Calculations on Cu(IO3)2 [P21/m, No. 11] with r²SCAN+rVV10 yield a site moments (Cu) of 0.69 μB.
With r2SCAN, we obtain for TlCu2SnF8 [P-1] a site moments (Cu) of 0.42 μB.
Calculations on K2IrH6 [Fm-3m, No. 225] with r2SCAN yield a site moments (Ir) of 0.42 μB.
With r2SCAN, we obtain for V3MnFe2 [P4/mmm, No. 123] a site moments (Mn) of 2.96 μB and a site moments (Fe) of 2.65 μB.
Calculations on KAm2Cl8 [P-1, No. 2] with r²SCAN+rVV10 yield a site moments (Am) of 5.39 μB.
With r²SCAN+rVV10, we obtain for K3Ce3TiSe8 [R-3m] a site moments (Ce) of 0.99 μB and a site moments (Ti) of 0.05 μB.
With r2SCAN, we obtain for Ti3VCo2 [P4/mmm, No. 123] a site moments (V) of 1.40 μB and a site moments (Co) of -1.29 μB.
With r²SCAN+rVV10, we obtain for Ti3VTe8 [R-3m] a site moments (V) of 1.77 μB.
Calculations on La5Sc4Ga4 [I4/m] with r2SCAN yield a site moments (Sc) of 0.42 μB and a site moments (Ga) of -0.05 μB.
Calculations on Tl2UV2S6 [C2/m] with r2SCAN yield a site moments (U) of 1.63 μB and a site moments (V) of 1.91 μB.
Calculations on Y2AgC [R-3m, No. 166] with r2SCAN yield a site moments (Y) of 0.09 μB, a site moments (Ag) of 0.07 μB and a site moments (C) of -0.05 μB.
With r2SCAN, we obtain for Cu2MnAlSe4 [I-4, No. 82] a site moments (Mn) of 4.12 μB and a site moments (Se) of -0.05 μB.
With r2SCAN, we obtain for CoNiGa2 [Fm-3m] a site moments (Co) of 1.18 μB and a site moments (Ni) of 0.31 μB.
With r²SCAN+rVV10, we obtain for TaW2Se2S4 [P3m1] a site moments (Ta) of 0.36 μB.
Calculations on Nb2CrFe [P4/mmm, No. 123] with r2SCAN yield a site moments (Nb) of -0.40 μB, a site moments (Cr) of 0.78 μB and a site moments (Fe) of 1.81 μB.
Calculations on TlV(SO4)2 [P-3, No. 147] with r²SCAN+U yield a site moments (V) of 1.58 μB.